First-principles data

| crystal | symmetry | case | theory | ratio of the best direction's lattice thermal conductivity to the worst's at 300 K by the Boltzmann equation in r2SCAN | mean lattice thermal conductivity with one isotope of each element at 300 K by the Boltzmann equation in r2SCAN [W/(m K)] | share of the lattice thermal conductivity that is tunnelling between modes at 300 K by the Boltzmann equation in r2SCAN [%] | share of the heat-carrying phonons' scattering that is by four-phonon collisions at 300 K by the Boltzmann equation in r2SCAN [%] | share of the lattice thermal conductivity in r2SCAN with dispersion forces at 300 K that is left in grains of 50 nm [%] |
|---|---|---|---|---|---|---|---|---|
| ThNa2Sb2 | No. 164 | temperature: 300, grain: 50 | r2SCAN+rVV10 | 1.63 | 3.62 | 1 | 7 | 47 |